Calculated properties

C6H8BKN4 in #36 was studied in r²SCAN+rVV10, where its average self-force constant of K equals 41 N/m, its average self-force constant of B equals 539 N/m, its average self-force constant of C equals 810 N/m, its average self-force constant of N equals 654 N/m and its average self-force constant of H equals 210 N/m.
Within MACE-MPA-0 (machine-learned potential), a Sr dopant on a La site (SrLa) in lanthanum cobalt carbide LaCoC in #131 (1 in 8) is found to have a substitution energy of 1.18 eV.
Within DFT (r2SCAN), alpha-gallium phosphate (at 300 K) is found to have a median heat-carrier speed of 2.8 km/s.
NaZn2AlSe4 in I-42m was studied in WC, where its calculated band gap E_g equals 1.51 eV.
delafossite AgO2Rh (at 600 K) was studied in DFT (r2SCAN), where its median mean free path Λ of thermal energy carriers equals 34 nm, its median heat-carrier speed equals 3.6 km/s and its κ-weighted median phonon relaxation time equals 8.1 ps.
Within r²SCAN+rVV10, C14H12CdN8S2(011) in #2 (terminated by S (out of CS), with C (out of CH), N (out of HN), Cd, HN, CH, H, CS and H beneath, from the bulk band edges) is found to have a surface IP of 6.61 eV.
the zinc aluminum fluoride ZnAlF5 in #71 was studied in DFT (r2SCAN), where its closest Al–F contact distance equals 1.77 Å and its closest Zn–F contact distance equals 1.90 Å.
R-3m LiPb(11-20) on I4/mmm Li2CN2(101) was studied in r²SCAN+rVV10, where its minimum atom–atom distance between film and substrate equals 2.12 Å and its interfacial dipole equals 1.30 eV.
zinc cyanamide(110) in #122 was studied in DFT (r2SCAN), where its specific surface energy equals 0.42 J/m².
The (101) surface of Zn2SnSiAs4 in I-42m (ending in half a plane of Sn over As) was studied in DFT (r2SCAN), where its scalar surface stress ½ Tr f (positive if tensile) equals 2.0 N/m.
lead antimonate in #46 was studied in DFT (r2SCAN), where its formation energy per atom equals -1.50 eV per atom.
La7Ru2Ag2 in Imm2 was studied in DFT (r2SCAN), where its average volume per atom equals 29.6 Å³/atom.
Within DFT (r2SCAN), AsGa6P2Sb3 in #156 (+3.6% uniaxial strain along [0001]) is found to have a lowest zone-center optical phonon frequency (negative if imaginary) of 34.88 cm⁻¹.
Within DFT (r2SCAN), Y2IrPt3Ga4 in P-4m2 is found to have a bulk modulus of 147 GPa.
Within DFT (r2SCAN), BaBiSbSe2 in #11 is found to have a density of 5.87 g/cc, an E_compound − E_competing phases of 46 meV atom⁻¹, a crystal binding energy relative to isolated atoms of 3.46 eV per atom and a DOS at E_F of 0.03 per eV per atom.
Electrons as charge carriers in silver zinc scandium fluoride Ag2ZnScF7 in #44 was studied in r²SCAN + spin-orbit coupling, where its largest ratio of power factor to scattering time at room temperature equals 3.2 ×10¹⁰ W/(m K² s), its largest ratio of power factor to scattering time at 600 K equals 8.8 ×10¹⁰ W/(m K² s) and its largest ratio of power factor to scattering time at 900 K equals 16 ×10¹⁰ W/(m K² s).